Simulation summary

compound & space group & case & theory & remark & result \\
\hline
calcite-type indium borate & - & Be on the B site (Be$_{\mathrm{B}}$) & r2SCAN with HSE06 band edges & further charges may be stable & photoluminescence linewidth at 300 K for recombination of a conduction-band electron with the defect in charge state 0 0.70 eV \\
Pt5InSi & P4/mmm & - & r²SCAN & - & superconducting Tc (mu* = 0.10) 0.00 K; superconducting Tc (mu* = 0.16) 0.00 K \\
BaZrN$_{2}$ & P4/nmm & - & r²SCAN & - & mean onsite force constant of the barium atoms 76 N/m; mean onsite force constant of the zirconium atoms 378 N/m; mean onsite force constant of the nitrogen atoms 171 N/m \\
BaY2ZnO5 & Pnma & (100) surface, ending in 2 O over Y & r²SCAN & - & lowest empty surface level below the bottom of the conduction band 0.65 eV; tensile surface stress τ averaged over in-plane directions -0.1 N/m \\
CrRh$_{2}$Pd & P4/mmm & - & r²SCAN & - & Fermi-level DOS projected onto Cr 3d orbitals (per eV per Cr atom) 0.59; Fermi-level DOS projected onto Rh 4d orbitals (per eV per Rh atom) 1.01; Fermi-level DOS projected onto Pd 4d orbitals (per eV per Pd atom) 0.70 \\
alpha-gallium nitride & - & H–N complex (H$_{\mathrm{i}}$–N$_{\mathrm{i}}$) & HSE06 & - & (+2/+1) charge transition level above the VBM 0.08 eV; (+2/+1) charge transition level below the CBM 3.12 eV; (+1/0) charge transition level above the VBM 1.72 eV; donor ionization energy (+1/0) 1.48 eV \\
MgCu$_{4}$ZnAl$_{2}$ & P4/mmm & - & r²SCAN & - & bare Drude plasma energy 7.78 eV; minimum unscreened plasma energy over polarizations 7.46 eV; energy of the lowest plasmon mode 15.24 eV; α$_{s}$ (opaque sample) 30 %; luminous transmittance of a 10 nm thick film 15 %; width of the hyperbolic region 0.00 eV \\
Ca$_{3}$Zr$_{3}$WN$_{8}$ & R-3m & - & r²SCAN & - & electron effective mass 0.38 mₑ \\
Pnna GeAsSe(001) on Pna21 ZnSiN2(010) & - & - & r2SCAN+rVV10 & - & work of separation per unit area 0.65 J/m^2; smallest cross-interface atomic separation 2.55 Å; interface dipole potential -1.01 eV \\
LaPtAgAl$_{5}$ & Imm2 & - & r²SCAN & - & density of states at the Fermi energy including spin-orbit interaction 0.30 per eV per atom \\
AgCd$_{2}$AlS$_{4}$ & I-42m & Al-on-Cd antisite defect (Al$_{\mathrm{Cd}}$), under the most favorable growth conditions for the defect & r2SCAN with HSE06 band edges & - & defect formation energy at mid-gap 0.10 eV \\
B2 NdCd(110)/hexagonal BN(0001) interface & - & - & r2SCAN+rVV10 with HSE06 band edges & this method failed a lab check: a barrier's change between two metals on one substrate; 4f levels left out & n-type SBH 0.997 eV; p-type SBH 4.52 eV \\
C$_{10}$H$_{10}$AuCl$_{5}$N$_{2}$ & Ibam & - & r2SCAN+rVV10 & - & energy above the convex hull 183 meV/atom; cohesion energy 4.54 eV atom⁻¹; crystallographic density D$_{x}$ 2.48 g/cm^3; ΔH$_{f}$ (incl. SOC) -0.238 eV atom⁻¹ \\
In$_{8}$P$_{7}$As & F-43m & - & HISS & - & computed energy band gap 1.58 eV \\
Ba$_{6}$Gd$_{2}$W$_{3}$O$_{18}$ & R-3m & - & r²SCAN & - & Curie-Weiss temperature θ$_{CW}$ 0.42 K \\
CaY$_{2}$ & Cmcm & - & r²SCAN & - & Fermi-level DOS projected onto Ca 3d orbitals (per eV per Ca atom) 0.35; Fermi-level DOS projected onto Y 4d orbitals (per eV per Y atom) 0.72 \\